DFT results

NpGa2 [#141] by r2SCAN => unit-cell volume (Z = 4) 261.8 Å³
Li7BaCa [#166] by r2SCAN => conventional cell volume (hexagonal axes, 54 atoms) 1575 Å³, volume per atom 29.17 Å³
lithium antimonide [#123] by LDA => conventional cell volume 69.56 Å³, number of atoms in the cell 4
ReB26N27 [#8] by r2SCAN+rVV10 => unit cell volume (108 atoms) 956.9 Å³, volume per atom 8.860 Å³
K2VCl5Br [#107] by PBEsol => volume of the unit cell (18 atoms) 458.1 Å³
Rb2CeUS4 [#10] by r2SCAN+rVV10 => volume of the conventional unit cell (8 atoms) 233.0 Å³, volume per atom 29.12 Å³
Au2GaTe3 [Cc] by MACE-MPA-0 (machine-learned potential) => conventional cell volume (24 atoms) 748.5 Å³
RuAl2 [#139] by r2SCAN => unit cell volume (6 atoms) 82.31 Å³, volume per atom 13.72 Å³
bilayer Ruddlesden-Popper Sr3Mo2O7 by r2SCAN+rVV10 => unit cell volume 322.6 Å³, number of atoms in the cell 24, volume per atom 13.44 Å³
Co2NiSi6 [#65] by GFN1-xTB (tight binding) => cell volume V 503.4 Å³, number of atoms in the cell 36
ScGaTe3 [#36] by HSE06+D3(BJ) => unit cell volume 583.2 Å³, number of atoms in the cell 20, volume per atom 29.16 Å³
SrLaMgTaO6 [P21] by r2SCAN => unit cell volume (Z = 2) 254.0 Å³, volume per atom 12.70 Å³
Ba4CrO5 [Cmcm] by r2SCAN => unit cell volume 782.0 Å³, number of atoms in the cell 40
Sc3AlC [#194] by MS-PBEl => unit cell volume (Z = 2) 190.5 Å³
rutile titania by optB86b-vdW => volume of the conventional unit cell 63.09 Å³, number of atoms in the cell 6
TiCo2Al5 [#139] by r2SCAN+rVV10 => volume of the unit cell (16 atoms) 215.2 Å³
KRhTe2 [R-3m] by r2SCAN => unit cell volume (hexagonal axes, Z = 3) 338.1 Å³
In4Al2N5Sb [#156] by r2SCAN+rVV10 => volume of the conventional unit cell 194.0 Å³, number of atoms in the cell 12
SrCaTiO4 [#107] by PBE => cell volume 186.2 Å³, number of formula units Z 2, volume per atom 13.30 Å³
V3FeCo4 [Im-3m] by r2SCAN+rVV10 => cell volume (Z = 2) 188.8 Å³
InSbSe3 [#160] by PET-OMAD-S+D3(BJ) (machine-learned potential) => volume of the unit cell (hexagonal axes, 15 atoms) 361.2 Å³
Sb4S3 [#166] by rev-vdW-DF2 => volume of the conventional unit cell (hexagonal axes) 1100 Å³, number of formula units Z 6, volume per atom 26.18 Å³
hcp scandium by PBE => volume of the unit cell (2 atoms) 49.15 Å³
TiSi4C5 [#160] by MACE-MPA-0 (machine-learned potential) => cell volume V (hexagonal axes, Z = 3) 333.7 Å³, volume per atom 11.12 Å³
MnRuIrGe [#216] by r2SCAN => unit cell volume (Z = 4) 218.0 Å³, volume per atom 13.63 Å³
V3Cr [#225] by r2SCAN => unit cell volume 202.8 Å³, number of atoms in the cell 16, volume per atom 12.68 Å³
ScBP2 [#38] by PBEsol => unit cell volume (32 atoms) 494.9 Å³
BiSbAlS4Br [#8] by r2SCAN+D3(BJ) => unit cell volume (16 atoms) 375.0 Å³
K5Pb3CuI12 [#1] by HSEsol => unit cell volume 967.9 Å³, number of formula units Z 1
Cu6AgGa6 [#71] by r2SCAN => cell volume V (Z = 2) 365.0 Å³
MoPtNi2 [I-4m2] by SevenNet-0 (machine-learned potential) (remark: doubtful: it relaxed to a cell whose proportions differ from the given one's by over 8%) => cell volume 105.0 Å³, number of atoms in the cell 8, volume per atom 13.13 Å³
Ta7Te24I10 [#2] by r2SCAN+rVV10 => volume of the unit cell (Z = 1) 1386 Å³, volume per atom 33.81 Å³